Computed values

[r²SCAN] Nb2B3 [Cmcm], single B ↔ Nb site swap, charge: 0 (remark: ends as another defect, in which an exchanged atom lies far from the site that it was given): total energy change on exchanging the positions of two nearby atoms = 8.23 eV
[r²SCAN] CdO [Pm-3m], neutral Cd vacancy, Cd-rich (remark: Another defect let the crystal relax to a form that is 137 meV per atom lower, so the crystal is unstable at 0 K, and these numbers are for the undistorted form): ΔEf without atomic relaxation = 3.93 eV
[rMS-RPBEl] Rh4MgCa2As3 [P-4m2], Bi-for-As substitution (4-fold site), 1 in 12 (remark: doubtful: it includes the strain energy of another functional's geometry): substitution energy E_sub = 0.13 eV
[r²SCAN] Sn2AgYS4 [P2/m]: electron effective mass me* along the b direction = 0.24 mₑ, electron effective mass along an axis tilted 17 degrees from [101] = 1.2 mₑ, electron effective mass along an axis tilted 15 degrees from [10−1] = 6.8 mₑ